{"formula": "monoclinic Np₂SnCl₈", "sg": "C2/m, #12", "xc": "r2SCAN+rVV10", "cell volume per atom [Å^3/atom]": 26.6}
{"formula": "Zr4CrZn3", "sg": "P4/mmm", "xc": "r2SCAN", "magnetic polarization J [T]": 0.12, "spin polarization P at the Fermi energy [%]": -38}